Ba2LaBiO6 [#14]; r2SCAN; cell volume V 341.0 Å³; number of formula units Z 2
Ta2W3Nb2 [R-3m]; SCAN; cell volume V (hexagonal axes) 349.2 Å³; number of formula units Z 3
ZrFe6Ga6 [#71]; r2SCAN; cell volume V (Z = 2) 362.2 Å³; volume per atom 13.93 Å³
CdInAlO4 [Imma]; PBE; cell volume V 352.0 Å³; number of atoms in the cell 28
CsLaCe2Br10 [I4/mmm]; r2SCAN+U; cell volume V 1856 Å³; number of formula units Z 4; volume per atom 33.15 Å³
3R beta-CuCNS [#160]; PET-OMat-S+D3(BJ) (machine-learned potential); cell volume V (hexagonal axes, Z = 3) 200.7 Å³
Sr2AsBr [#166]; r2SCAN; cell volume V (hexagonal axes) 398.7 Å³; number of atoms in the cell 12
Sr3TeO6 [#14]; HSE06; cell volume V (20 atoms) 296.8 Å³
Mo2Ru3 [#139]; PBEsol; cell volume V (10 atoms) 145.2 Å³
Mg3ZnSn2Si2N8 [C2]; PET-MAD-S 1.6 (machine-learned potential); cell volume V 387.0 Å³; number of formula units Z 2
HfTiAs2 [#187]; r2SCAN; cell volume V 148.2 Å³; number of formula units Z 2
KLiPaSe3 [P21/m]; r2SCAN+rVV10; cell volume V (Z = 2) 344.4 Å³; volume per atom 28.70 Å³